{"compound": "SnB2O3F2", "space_group": "P31m, #157", "system": "N dopant on an O site", "method": "DD-RSH-CAM", "(0/-) defect level above the top of the valence band [eV]": 2.32, "(0/-) defect level below the bottom of the conduction band [eV]": 4.86}
{"compound": "ordered Hf0.875Zr0.125O2", "space_group": "P-1, #2", "system": "Zr vacancy", "method": "r²SCAN with HSE06 band edges", "remark": "further charges may be stable", "(+/0) defect level above the top of the valence band [eV]": 0.64, "(+/0) defect level below the bottom of the conduction band [eV]": 4.95, "(0/3-) defect level above the top of the valence band [eV]": 1.76, "(0/3-) defect level below the bottom of the conduction band [eV]": 3.82, "(3-/4-) defect level above the top of the valence band [eV]": 2.00, "(3-/4-) defect level below the bottom of the conduction band [eV]": 3.59}
{"compound": "ordered Hf0.5Zr0.5O2", "space_group": "Cmmm, #65", "system": "Hf vacancy", "method": "r²SCAN with HSE06 band edges", "(+/0) defect level above the top of the valence band [eV]": 1.01, "(+/0) defect level below the bottom of the conduction band [eV]": 4.29, "(0/-) defect level above the top of the valence band [eV]": 1.17, "(0/-) defect level below the bottom of the conduction band [eV]": 4.13}
{"compound": "Zn2Ge2AsP3", "space_group": "C2, #5", "system": "H in an interstitial position", "method": "HSE06", "(+/-) defect level above the top of the valence band [eV]": 1.15, "(+/-) defect level below the bottom of the conduction band [eV]": 0.64}
{"compound": "Nb2MoO8", "space_group": "P1", "system": "Mo vacancy", "method": "HSE06", "(2+/+) defect level above the top of the valence band [eV]": 0.10, "(2+/+) defect level below the bottom of the conduction band [eV]": 3.20, "(-/2-) defect level above the top of the valence band [eV]": 1.65, "(-/2-) defect level below the bottom of the conduction band [eV]": 1.65, "(2-/6-) defect level above the top of the valence band [eV]": 2.69, "(2-/6-) defect level below the bottom of the conduction band [eV]": 0.61}
{"compound": "SnHPO4", "space_group": "P21/c, #14", "system": "N dopant on an O site, site 4e at 0.49 0.08 0.77", "method": "r²SCAN+rVV10 with HSE06 band edges", "remark": "further charges may be stable", "(0/-) defect level above the top of the valence band [eV]": 1.47, "(0/-) defect level below the bottom of the conduction band [eV]": 2.98}
{"compound": "Ca3Ge4", "space_group": "P63/m", "system": "Al on Ge's site, site 6h at 0.37 0.06 0.25", "method": "HSE06", "(0/-) defect level above the top of the valence band [eV]": 0.43, "(0/-) defect level below the bottom of the conduction band [eV]": 0.27}
{"compound": "sapphire (Al2O3)", "system": "Al vacancy next to a F dopant on an O site", "method": "PBE0", "remark": "F_O–v_Al(+3) can rearrange into a lower defect; the host may rearrange around F_O–v_Al(+3); the host may rearrange around F_O–v_Al(+2)", "(3+/2+) defect level above the top of the valence band [eV]": 0.59}